r2SCAN+rVV10 run on AuCs5P2 (space group P6_3/mmc, hexagonal) finished: hull distance = 5 meV per atom, cohesion energy = 2.34 eV/atom, ρ_calc = 4.87 g/cm3, ΔE_f with SOC = -0.491 eV/atom